Task: estimate the PBEsol+DMFT result for a (1 0 1)-oriented surface of TbTi2Ga4 (No. 139) (8.4 Å thick film).
Answer: electronic heat capacity coefficient γ 19.474 mJ/(mol K²)

Task: estimate the PBEsol+DMFT result for ZrCrGe (I4/mmm).
Answer: electronic heat capacity coefficient γ 9.831 mJ/(mol K²)

Q: What does PBEsol+DMFT give for RuRh$_{5}$ (P2/m, No. 10)?
A: The electronic heat capacity coefficient γ is 18.702 mJ/(mol K²).

Q: What does PBEsol+DMFT give for Ir$_{2}$Co(100) surface (C2/m, No. 12) (9.3 Å thick layer)?
A: The electronic heat capacity coefficient γ is 23.709 mJ/(mol K²).

Q: What does PBEsol+DMFT give for Mn6AlGa2B6 (C2/m)?
A: The electronic heat capacity coefficient γ is 56.10 mJ/(mol K²).

Task: estimate the PBEsol+DMFT result for IrCo12Ga3 (P4/mmm).
Answer: electronic heat capacity coefficient γ 150.62 mJ/(mol K²)

Q: What does PBEsol+DMFT give for LaFe2Al (R-3m)?
A: The electronic heat capacity coefficient γ is 89.40 mJ/(mol K²).

Task: estimate the PBEsol+DMFT result for Sc3RuPt2 (P4/mmm).
Answer: electronic heat capacity coefficient γ 5.724 mJ/(mol K²)